First-principles data

At the r²SCAN level, ZrTi₄Ni (space group #123) shows a reflectance at 450 nm of 46 %, a reflectance at 550 nm of 56 %, a reflectance at 633 nm of 64 % and a reflectance at 650 nm of 65 %.
At the r2SCAN + SOC level, Hg₃TeSe₂ (space group #9) (remark: The undoped crystal's own electrons and holes change the coefficient by 10 μV/K or more up to 10¹⁹ per cm³ at 300 K, up to 10²⁰ at 600 K and up to 10²⁰ at 900 K, and the second set's often at heavier doping and lower temperature too. Those values, of which some even have their sign reversed, hang on the gap, and on giving electrons and holes the same relaxation time. r2SCAN can close a real gap. HSE06 gives these bands a gap of 0.01 eV) shows a thermoelectric power of the undoped crystal at 300 K with density-of-states scattering of -109 uV/K, a thermoelectric power of the undoped crystal at 600 K with density-of-states scattering of -94 uV/K and a thermoelectric power of the undoped crystal at 900 K with density-of-states scattering of -83 uV/K.
According to r²SCAN, Lu3TaO7 (space group P-1) has a Fröhlich coupling constant α for electrons of 4.82, an electron polaron binding energy Ep of 344 meV, a Fröhlich coupling constant α for holes of 4.19, a polaronic binding energy of a hole of 294 meV and a mean energy of the longitudinal polar phonons of 66 meV.
At the r2SCAN+D3 level, zinc-blende CuF shows a total magnetic moment per atom of 0.00 μB per atom.
According to r²SCAN, YB₂C (space group #135) has a single-crystal elastic constant C11 of 477 GPa, a single-crystal elastic constant C12 of 99.4 GPa, a single-crystal elastic constant C13 of 61.8 GPa, a single-crystal elastic constant C33 of 305 GPa, a single-crystal elastic constant C44 of 120 GPa and a single-crystal elastic constant C66 of 170 GPa.
At the r2SCAN+U level, CaCrAs₂O₇ (space group #14) shows an energy above the convex hull of 113 meV/atom and a mass density of 3.97 g/cc.
According to r²SCAN, La₅Au₄Ga (space group #123) has a nearest-neighbour La–Au distance of 3.25 angstrom and a nearest-neighbour La–Ga distance of 3.27 angstrom.
At the PET-MAD-S 1.6 (machine-learned potential) level, Ag₂CuIn (space group #216) shows a lowest zone-center optical phonon frequency (negative if imaginary) of 99.59 cm^-1.
According to r2SCAN with HSE06 band edges, a H interstitial (Hᵢ) in Cu₂HgGeSe₂S₂ (space group #5) (growth conditions most conducive to defect formation) has a formation energy (charge +1, Fermi level at VBM) of 0.90 eV and a formation energy (charge 0, Fermi level at VBM) of 1.66 eV.
According to r2SCAN + SOC, HfMnNiAl₅ (space group #107) has a MAE per unit volume of -0.53 MJ/m³, a MCA energy of -0.39 meV per magnetic atom and a total spin magnetisation (μ₀M_spin) of 0.32 T.
According to r²SCAN, La₃CmO₄Cl₄ (space group #25) has an absolute local spin moment on curium including SOC of 6.20 μ_B.
According to r²SCAN, NbVP (space group Pnma) has a superconducting gap parameter Δ of 0.50 meV, a relative spread of the superconducting gap of 32 %, a λL of 59 nm, a coherence length in the superconducting state of 110 nm, an electronic specific heat coefficient γ including electron-phonon enhancement of 6.5 mJ/(K² mol of formula units) and a total density of states at EF (spin up + spin down) of 0.59 per eV per atom.
At the r2SCAN+rVV10 level, HgAs₂ (space group #12) shows a mercury 5d occupation number per atom of 9.9, a mercury 5d band centre (filled states only, Fermi level at zero) of -7.33 eV, an arsenic 4s occupation number per atom of 1.8, an arsenic 4s band centre (filled states only, Fermi level at zero) of -10.85 eV, an arsenic 4p occupation number per atom of 3.4 and an arsenic 4p band centre (filled states only, Fermi level at zero) of -3.66 eV.
According to GGA-PBEsol, Cs3BrI2 (space group P-3m1) has a static dielectric constant ε0 of 5.6.
According to r2SCAN+rVV10, bismuth metasilicate (100) grown on Ge₂ON₂ (110) has a separation work of 1.93 J/m^2, a shortest distance across the interface of 1.78 angstrom and an interface dipole Δ of -2.09 eV.
At the r²SCAN level, Ni₇AlSb₂As₂ (space group #139) shows a Vzz at the Al nucleus of -0.33 ×10²¹ V/m², an electric field gradient asymmetry η at the aluminum nucleus of 0.00, a magnitude of e²qQ/h at the Al site of 1.16 MHz, a highest ν_NQR(Al) of 0.348 MHz, a Vzz at the Sb nucleus of 4.14 ×10²¹ V/m² and an electric field gradient asymmetry η at the antimony nucleus of 0.00.